Calculated properties

formula, symmetry, system, method, result
rhombohedral Na2Ag3Zn, R-3m, -, DFT-r2SCAN, "free-carrier plasma frequency 4.77 eV; square root of the mean-square Fermi velocity 8.14 ×10⁵ m/s; ρ·λ 18.6 ×10⁻¹⁶ Ω m²; minimum plasma frequency 4.59 eV; ωp,max 5.11 eV; product of resistivity and electron mean free path along the most favourable axis 16.2 ×10⁻¹⁶ Ω m²"
orthorhombic magnesium orthogermanate (Mg2GeO4), Imma, under an applied pressure of 4 GPa, DFT-PBEsol, low-frequency dielectric constant 8
monoclinic Sc6BiAs2P3, C2/m, -, DFT-r2SCAN, number of 3d electrons per scandium atom in filled states 1.8; number of 6s electrons per bismuth atom in filled states 1.6; centre of gravity of the occupied Bi 6s states with respect to the Fermi energy -10.92 eV; number of 6p electrons per bismuth atom in filled states 3.8; centre of gravity of the occupied Bi 6p states with respect to the Fermi energy -2.28 eV; number of 4s electrons per arsenic atom in filled states 1.6
"film of cubic PbSe (100) on cubic DyNiSb (110), coincidence cell 3", -, -, r²SCAN+rVV10, work of separation W_sep 1.32 J/m2; smallest cross-interface atomic separation 2.47 Å; interface dipole Δ 0.113 eV
monoclinic Cs2RbBiCl6, P21/c, -, r²SCAN+rVV10, number of 5p electrons per cesium atom in filled states 6.0; centroid of the occupied Cs 5p PDOS (E_VBM = 0) -6.37 eV; number of 4p electrons per rubidium atom in filled states 6.0; centroid of the occupied Rb 4p PDOS (E_VBM = 0) -8.82 eV; number of 6s electrons per bismuth atom in filled states 2.0; centroid of the occupied Bi 6s PDOS (E_VBM = 0) -8.58 eV
(100) tetragonal NpAsTe surface, P4/nmm, d_slab = 8.1 Å, DFT-PBEsol, surface energy per unit area 1.1 J/m2
Ta2CrB2, P4/mbm, -, PBEsol+SOC, ρ (I ∥ a) at 300 K 34 uOhm cm; resistivity parallel to c at 300 K 22 uOhm cm
tetragonal YCoC, P42/mmc, -, DFT-r2SCAN, largest atom-resolved magnetic moment 1.36 Bohr magnetons; μ_0M_s 0.00 T; absolute value of the spin polarization at EF 0.00 %; energy change from FM to the most stable non-FM ordering -71 meV per magnetic atom